Within r²SCAN, HfZrN in Pmn21 is found to have a G of 104 GPa and an E-modulus of 265 GPa.
Within r²SCAN, HfPt5 in Cmmm is found to have a G of 87.8 GPa, an E-modulus of 236 GPa, a Poisson's coefficient ν of 0.34, a density of 20.1 g/cm³, a hydrostatic bulk modulus of 248 GPa and an AU of 0.40.
Sr2(PO4)I in P21/c was studied in r²SCAN, where its G equals 18.0 GPa, its E-modulus equals 45.7 GPa, its Poisson's coefficient ν equals 0.27, its density equals 4.13 g/cm³, its hydrostatic bulk modulus equals 30.2 GPa and its AU equals 2.0.
Within r²SCAN+U, Y4Cr2NbSbO14 in P2221 is found to have a G of 106 GPa and an E-modulus of 267 GPa.
Within r²SCAN+U, pyroxene SrMnGe2O6 is found to have a G of 48.6 GPa, an E-modulus of 126 GPa, a Poisson's coefficient ν of 0.29, a density of 4.87 g/cm³, a hydrostatic bulk modulus of 100 GPa and an AU of 0.20.
ordered Ba0.5Sr0.5Te in P4/mmm was studied in r²SCAN+rVV10, where its G equals 20.5 GPa, its E-modulus equals 51.3 GPa, its Poisson's coefficient ν equals 0.25, its density equals 4.95 g/cm³, its hydrostatic bulk modulus equals 34.3 GPa and its AU equals 1.3.
barium monofluorophosphate in P21/c was studied in r²SCAN, where its G equals 23.7 GPa, its E-modulus equals 62.1 GPa, its Poisson's coefficient ν equals 0.31, its density equals 4.34 g/cm³, its hydrostatic bulk modulus equals 54.1 GPa and its AU equals 0.59.
ThSbSe in P4/nmm was studied in r²SCAN, where its G equals 40 GPa and its E-modulus equals 103 GPa.
CaRh2Zn3 in P6/mmm was studied in r²SCAN, where its G equals 45.0 GPa, its E-modulus equals 119 GPa, its Poisson's coefficient ν equals 0.32, its density equals 7.26 g/cm³, its hydrostatic bulk modulus equals 103 GPa and its AU equals 0.59.
Y2Ni4ZnGe3 in P-4m2 was studied in r²SCAN, where its G equals 49.7 GPa, its E-modulus equals 133 GPa, its Poisson's coefficient ν equals 0.33, its density equals 7.36 g/cm³, its hydrostatic bulk modulus equals 132 GPa and its AU equals 0.67.
Within GGA-PBEsol, Zn2HfSnN4 in Pc is found to have a G of 55 GPa and an E-modulus of 148 GPa.
FeGaN2 in P3m1 was studied in r²SCAN, where its G equals 83 GPa and its E-modulus equals 217 GPa.
Sc2GeAs in Cmcm was studied in r²SCAN, where its G equals 58.2 GPa, its E-modulus equals 144 GPa, its Poisson's coefficient ν equals 0.24, its density equals 4.95 g/cm³, its hydrostatic bulk modulus equals 91.5 GPa and its AU equals 0.66.
Within r²SCAN, Sr2PdIn8 in P4/mmm is found to have a G of 27.0 GPa, an E-modulus of 67.8 GPa, a Poisson's coefficient ν of 0.26, a density of 6.95 g/cm³, a hydrostatic bulk modulus of 46.2 GPa and an AU of 0.03.
CsTmP4O12·6H2O in C2/c was studied in r²SCAN, where its G equals 16.8 GPa, its E-modulus equals 42.7 GPa, its Poisson's coefficient ν equals 0.27, its density equals 3.05 g/cm³, its hydrostatic bulk modulus equals 29.1 GPa and its AU equals 1.2.
Mn3Sn(PO4)6 in P1 was studied in r²SCAN+U, where its G equals 50.7 GPa, its E-modulus equals 121 GPa, its Poisson's coefficient ν equals 0.20, its density equals 3.36 g/cm³, its hydrostatic bulk modulus equals 66.4 GPa and its AU equals 0.78.
Within r²SCAN, Mn5Fe5Si6 in Amm2 is found to have a G of 80 GPa.
MgRuCuZn in Pmmm was studied in r²SCAN, where its G equals 70.4 GPa, its E-modulus equals 180 GPa, its Poisson's coefficient ν equals 0.28, its density equals 7.71 g/cm³, its hydrostatic bulk modulus equals 137 GPa and its AU equals 0.84.
ilmenite-type TiSnO3 was studied in r²SCAN, where its G equals 24 GPa and its E-modulus equals 57 GPa.
Within r²SCAN, TiVN2 in R-3m is found to have a G of 192 GPa and an E-modulus of 467 GPa.
TiCuAs2 in P4/nmm was studied in r²SCAN, where its G equals 50.4 GPa, its E-modulus equals 132 GPa, its Poisson's coefficient ν equals 0.31, its density equals 6.97 g/cm³, its hydrostatic bulk modulus equals 115 GPa and its AU equals 0.07.
Within r²SCAN, Ti5GeSb2 in I4/mcm is found to have a G of 71 GPa and an E-modulus of 180 GPa.
C2H9Ag2N2S3Sb in Pc was studied in r²SCAN+rVV10, where its G equals 10.8 GPa, its E-modulus equals 28.7 GPa, its Poisson's coefficient ν equals 0.32, its density equals 3.50 g/cm³, its hydrostatic bulk modulus equals 26.3 GPa and its AU equals 0.55.
Within r²SCAN, MgPdSn in F-43m is found to have a G of 29.8 GPa and an E-modulus of 80.2 GPa.
Within r²SCAN, LaScTeO6 in P-31c is found to have a G of 55.9 GPa, an E-modulus of 147 GPa, a Poisson's coefficient ν of 0.32, a density of 5.33 g/cm³, a hydrostatic bulk modulus of 129 GPa and an AU of 0.71.
LaFeGe3 in I4mm was studied in r²SCAN, where its G equals 51.6 GPa, its E-modulus equals 129 GPa, its Poisson's coefficient ν equals 0.25, its density equals 7.13 g/cm³, its hydrostatic bulk modulus equals 84.8 GPa and its AU equals 0.08.
Within r²SCAN, Sr4Cu3Al in Pmm2 is found to have a G of 11.0 GPa, an E-modulus of 29.2 GPa, a Poisson's coefficient ν of 0.33, a density of 3.98 g/cm³, a hydrostatic bulk modulus of 27.4 GPa and an AU of 2.3.
Within r²SCAN, V2Pd3Pt in Pmm2 is found to have a G of 85.9 GPa, an E-modulus of 224 GPa, a Poisson's coefficient ν of 0.31, a density of 11.8 g/cm³, a hydrostatic bulk modulus of 191 GPa and an AU of 1.0.
MnAu8In2 in Immm was studied in r²SCAN, where its G equals 19.2 GPa, its E-modulus equals 54.7 GPa, its Poisson's coefficient ν equals 0.42, its density equals 14.9 g/cm³, its hydrostatic bulk modulus equals 118 GPa and its AU equals 0.77.
Within r²SCAN, thallium(I) molybdate in C2 is found to have a G of 10.4 GPa, an E-modulus of 27.1 GPa, a Poisson's coefficient ν of 0.30, a density of 6.91 g/cm³, a hydrostatic bulk modulus of 22.4 GPa and an AU of 0.27.
Tm5Y11O24 in P1 was studied in r²SCAN, where its G equals 69 GPa and its E-modulus equals 179 GPa.
BaPtP in P213 was studied in r²SCAN, where its G equals 33.2 GPa, its E-modulus equals 88.5 GPa, its Poisson's coefficient ν equals 0.33, its density equals 8.51 g/cm³, its hydrostatic bulk modulus equals 87.7 GPa and its AU equals 0.40.